rhombohedral Ga3Co14Y2 in R3m by r²SCAN -> site moments (Ga) -0.05 μB
Na6CdCl8 in Fm-3m, Mg on Na's site by r²SCAN with HSE06 band edges (remark: further charges may be stable) -> zero phonon line (hole capture at charge 0) 4.02 eV, relaxation energy (hole capture at charge 0) 1.65 eV, mean phonon energy (hole capture at charge 0) 21 meV, lower bound on the Huang Rhys factor (hole capture at charge 0) 79.0, classical barrier to nonradiative capture (hole capture at charge 0) 0.85 eV, emission peak if radiative (hole capture at charge 0) 2.37 eV
CrNi2Al in Fm-3m by r²SCAN -> formation energy -0.3 eV/atom
hexagonal ZnNb4SiC2 in P-6m2 by PBEsol -> elastic constant C33 257.9 GPa, elastic constant C44 130.7 GPa, Poisson's ratio (Hill average) 0.285, longitudinal speed of sound in a polycrystal 6.606 km/s, transverse speed of sound in a polycrystal 3.619 km/s, elastic Debye temperature 498.9 K
L12 TiIr3 in Pm-3m, Nb substituting for Ti, 1 in 8 by PBEsol -> lattice constant a 3.840 Å, mean distance from the doped site to its 12 nearest neighbours 2.726 Å, change in volume per atom 0.499 %
rhombohedral Zn2Hg3Se5 in R3m by PBEsol -> lowest optical phonon at the zone centre (negative if imaginary) 18.88 cm⁻¹, mean lattice thermal conductivity at 300 K 0.875 W/(m K), lattice thermal conductivity across the c axis at 300 K 1.095 W/(m K), mean lattice thermal conductivity at 300 K with a single isotope of each element 0.886 W/(m K)
trigonal Ag6BrCl5 in P3m1 by r²SCAN+rVV10 -> hole mass (in the ab plane) 0.98 m_e, hole mass (along c) 2.1 m_e
NaMn2MoF8 in Cmmm by r²SCAN+U -> effective density of valence states at 300 K 6.4e+20 per cm³, distance to the next valence band of its spin 0.11 eV, distance to the valence top of the other spin 0.36 eV
monoclinic ZnAg2GeSe2Te2 in C2 by HSE06 -> calculated smallest direct gap 0.599 eV, hole mass (harmonic mean over directions) 0.208 m_e
Lu6WO12 in R-3, W on Lu's site by r²SCAN with HSE06 band edges (remark: further charges may be stable) -> unpaired electrons (charge +3) 0.00, unpaired electrons (charge +2) 1
RbReF8 in P4/nmm by r²SCAN -> mean Bader charge (Rb) 0.95 e, mean Bader charge (Re) 3.54 e, mean Bader charge (F) -0.56 e
tetragonal ZnOs5Ti6 in P4/mmm by r²SCAN -> phonon-limited resistivity at 300 K 13 μΩ cm
monoclinic diantimony pentoxide (Sb2O5) in C2/c by r²SCAN -> elastic constant (C46) -31.9 GPa
triclinic Ga3BAs4 in P1, neutral As_Ga center (site 2 of 3), 32-atom supercell by r²SCAN -> mean outward shift of the defect site's first shell of neighbours 0.128 Å, largest shift of a host atom 0.310 Å
monoclinic C4H9N7 in P21/m, under 6 GPa pressure by rev-vdW-DF2 -> calculated smallest direct gap 4.311 eV
Zn4Se5O3 in P-43m by LDA -> volume 16 Å³/atom
tetragonal Sc4La5 in I4/mmm by r²SCAN -> nearest neighbours (Sc–Sc) 3.21 Å, nearest neighbours (La–La) 3.52 Å
cordierite (Al4Mg2Si5O18), Va_Mg center, in the growth environment that most promotes this defect by r²SCAN with HSE06 band edges (remark: further charges may be stable) -> formation energy with Fermi level at valence band top (charge +2) 6.44 eV, formation energy with Fermi level at valence band top (charge -1) 5.93 eV, formation energy with Fermi level at valence band top (charge -2) 9.01 eV
trigonal PtMn2Te6 in P-31m by r²SCAN+rVV10 -> mean Bader basin volume (Mn) 12.6 Å³, mean Bader basin volume (Pt) 20.5 Å³, mean Bader basin volume (Te) 31.6 Å³
tetragonal PdNiCa2N in P4/mmm by r²SCAN -> field gradient Vzz (Ca) -4.52 ×10²¹ V/m², field gradient's asymmetry (Ca) 0.35, quadrupole coupling size (Ca) 4.46 MHz, highest NQR line (Ca) 0.945 MHz, field gradient Vzz (Ni) -3.12 ×10²¹ V/m², field gradient's asymmetry (Ni) 0.00
rhombohedral Mg2SeS in R3m by GW (G0W0@HSE06) -> calculated band gap 4.9 eV
SbTe3 in P-3m1, (20-21) surface by r²SCAN+rVV10 -> surface energy 0.3 J/m2
monoclinic SbHF6 in C2/m by r²SCAN+rVV10 -> electrons per atom (filled shells, F 2p) 5.6, band centre from the valence band top (filled shells, F 2p) -2.01 eV
BaSrPdO3 in C2/m, holes by r²SCAN + SOC (remark: The undoped crystal's own electrons and holes change the coefficient by 10 μV/K or more up to 10¹⁹ per cm³ at 600 K and up to 10²⁰ at 900 K, and the second set's often at heavier doping and lower temperature too. Those values, of which some even have their sign reversed, hang on the gap, and on giving electrons and holes the same relaxation time. r2SCAN usually makes a gap too narrow. HSE06 gives these bands a gap of 2.01 eV) -> Seebeck coefficient at 300 K (doping 1e+18 per cm³) 675 μV/K, Seebeck coefficient at 300 K (doping 1e+19 per cm³) 477 μV/K, Seebeck coefficient at 300 K (doping 1e+20 per cm³) 281 μV/K, Seebeck coefficient at 300 K (doping 1e+21 per cm³) 118 μV/K